In the lab, Ba3GeO5 (tetragonal) shows a density of 5.79 g/cm³.
Task: estimate the r²SCAN result for tetragonal Ba<sub>3</sub>GeO<sub>5</sub> in No. 130.
Answer: hull distance 0.0 meV per atom, atomization energy per atom 5.43 eV atom⁻¹ and volumetric mass density 5.96 g/cm³